Simulation summary

MACE-MPA-0 (machine-learned potential) predicts that SiGe (space group P63mc) has a unit cell volume of 261.2 Å³ and a number of formula units Z of 6.
LAK gives ThSi2 (space group P6/mmm) a cell volume V (3 atoms) of 62.01 Å³.